[r2SCAN+rVV10] Tl2BaSnSe4 [I-42m]: field gradient Vzz (Tl) = -12.5 ×10²¹ V/m², field gradient's asymmetry (Tl) = 0.02, field gradient Vzz (Ba) = -10.4 ×10²¹ V/m², field gradient's asymmetry (Ba) = 0.00, quadrupole coupling size (Ba) = 59.1 MHz, highest NQR line (Ba) = 29.5 MHz
[DFT (r2SCAN)] RbSm(CO3)2 [C2/c]: field gradient Vzz (Rb) = 2.16 ×10²¹ V/m², field gradient's asymmetry (Rb) = 0.58, quadrupole coupling size (Rb) = 6.98 MHz, highest NQR line (Rb) = 3.68 MHz, field gradient Vzz (C) = 2.89 ×10²¹ V/m², field gradient's asymmetry (C) = 0.23
[DFT (r2SCAN)] Ca2Rh3Bi [R-3m]: field gradient Vzz (Ca) = -0.72 ×10²¹ V/m², field gradient's asymmetry (Ca) = 0.00, quadrupole coupling size (Ca) = 0.712 MHz, highest NQR line (Ca) = 0.152 MHz, field gradient Vzz (Rh) = -4.90 ×10²¹ V/m², field gradient's asymmetry (Rh) = 0.22
[DFT (r2SCAN)] Sr₂AcPaN₄ [P2/m, #10]: field gradient Vzz (Ac) = -50.1 ×10²¹ V/m², field gradient's asymmetry (Ac) = 0.96, field gradient Vzz (Pa) = 34.6 ×10²¹ V/m², field gradient's asymmetry (Pa) = 0.33